Crystal	Space group	System	Functional	Remark	Result
Cu₃Rh₂Y	P6/mmm	-	r2SCAN	-	plasma frequency ωp 4.21 eV; RMS Fermi velocity 3.44 ×10⁵ m/s; resistivity–mean free path product (ρλ) 12.1 ×10⁻¹⁶ Ω m²; minimum plasma frequency 3.93 eV; max. plasma freq. 4.73 eV; ρλ product along the best axis 9.54 ×10⁻¹⁶ Ω m²
La₂Pd₅PtSi	Cm	-	PBEsol	-	volume per atom 18.1 Å3/atom
(100)-oriented CrO₇RbV₂ surface	P2/c	top layer half a plane of Rb, then O	r2SCAN+U	-	γ_surf 0.29 J m-2
BeAs2	P21/c	electrons	r2SCAN+SOC	The undoped crystal's own electrons and holes change the coefficient by 10 μV/K or more up to 10¹⁸ per cm³ at 900 K, and the second set's often at heavier doping and lower temperature too. Those values hang on the gap, and on giving electrons and holes the same relaxation time. r2SCAN usually makes a gap too narrow. HSE06 gives these bands a gap of 1.40 eV	peak thermoelectric power factor per relaxation time at 300 K 19 ×10¹⁰ W/(m K² s); peak thermoelectric power factor per relaxation time at 600 K 37 ×10¹⁰ W/(m K² s); peak thermoelectric power factor per relaxation time at 900 K 53 ×10¹⁰ W/(m K² s)
AmAsO₄ (americium arsenate)	I4₁/a	for T = 600 K	r2SCAN	-	lattice thermal conductivity 3.5 W/m·K; lattice thermal conductivity κ_pure of isotopically pure material 3.5 W/m·K; phonon thermal conductivity for a grain size of 100 nm 2.5 W/m·K; lattice thermal diffusivity (D_lat) 1.2 mm²/s; CV 3.01 MJ/(m³ K); heat-capacity-weighted mean anharmonic linewidth relative to frequency (%) 2.7
Ag₂SiTe₄Zn	I4̄	temperature: 900, bands: hse06, carriers: holes, doping: 19	r2SCAN's bands fitted to HSE06's (with spin-orbit coupling)	-	band gap used in the calculation (HSE06 with spin-orbit coupling) 1.38 eV
MgNbTi	Cmme	-	r2SCAN	-	mean Bader effective charge QB of Mg 0.63 e; mean Bader effective charge QB of Ti -0.23 e; mean Bader effective charge QB of Nb -0.40 e
Hf₃N₄ (hafnium(IV) nitride)	C2/m	Zr on the Hf site (Zr_Hf), Wyckoff 4i, x = 0.23, y = 0, z = 0.73, growth conditions giving the defect its lowest formation energy	r2SCAN with HSE06 band edges	-	E_form (EF at midgap) 0.20 eV